DFT results

r2SCAN predicts that SrBiRuO6 (P-31c) has a shear modulus of 40.7 GPa, a Young's modulus of 106 GPa, a Poisson ratio of 0.31, a density of 6.10 g/cm³, a hydrostatic bulk modulus of 81.4 GPa and a universal anisotropy index of 0.97.